Calculated properties

| Formula | Symmetry | Theory | Result |
|---|---|---|---|
| AgScGe | P$\bar{6}$m2, no. 187 | r²SCAN | nearest neighbours (Ag–Ge) 2.59 Å; nearest neighbours (Sc–Ge) 2.87 Å; nearest neighbours (Sc–Ag) 2.88 Å |
| barium tetraborate | Pmn2$_{1}$, no. 31 | r²SCAN | electron Frohlich coupling 4.04; electron polaron binding 364 meV; electron polaron mass 6.2 m_e; hole Frohlich coupling 7.62; mean longitudinal polar phonon 85 meV |